Simulation summary

At the r2SCAN+rVV10 level, P-1 HfZrO4(101) [baddeleyite (-101)] on P42/n Ag4SiO4(111) shows a work of separation of 1.44 J/m², a shortest distance across of 2.04 Å and an interface dipole of -1.47 eV.
According to r2SCAN+rVV10, cubic GaN(110) on orthorhombic Sb₂S₃(100) has a work of separation of 0.53 J/m², a shortest distance across of 2.23 Å and an interface dipole of 0.28 eV.
According to r2SCAN+rVV10, cubic LuPd(110) on orthorhombic YGe(111) has a work of separation of 2.20 J/m², a shortest distance across of 2.82 Å and a contact potential of -0.30 eV.
At the r2SCAN+rVV10 level, Pbca HfO2(011) on Pbcm CaNb2O4(010) shows a work of separation of 1.82 J/m², a shortest distance across of 2.17 Å and an interface dipole of 0.98 eV.
According to r2SCAN+rVV10, hexagonal Tb(0001) on hexagonal Mg(0001) has a work of separation of 1.84 J/m², a shortest distance across of 3.17 Å and a contact potential of -0.525 eV.
According to r2SCAN+rVV10, InSe(0001) (P6̄m2) on tetragonal Ba₂ZrS₄(001) has a work of separation of 0.309 J/m², a shortest distance across of 3.51 Å and an interface dipole of 0.350 eV.
According to r2SCAN+rVV10, orthorhombic FeAl₃Si₂(001) on tetragonal ZnAl₂Te₄(100) (remark: this method failed a lab check: work of separation) has a work of separation of 1.10 J/m².
According to r2SCAN+rVV10, P21/c Co2Al9(101) on Fd-3m Bi2Ru2O7(111) has a work of separation of 3.03 J/m², a shortest distance across of 1.76 Å and a contact potential of -1.06 eV.